Calculated properties

r2SCAN+rVV10 run on trigonal MnVAs2 in P-3m1 finished: magnetic moment = 0.00 μB per formula unit
r2SCAN run on TaNb4Fe4Ge4 in I4/m (remark: the magnetic order is undecided) finished: net magnetic moment per f.u. = 10.80 Bohr magnetons
r2SCAN run on trigonal WRuLiO6 in P-31c finished: net magnetic moment per f.u. = 0.00 Bohr magnetons
r2SCAN run on trigonal Sc15LiC8 in P3m1 (remark: the magnetic order is undecided) finished: net moment = 0.50 μB/formula unit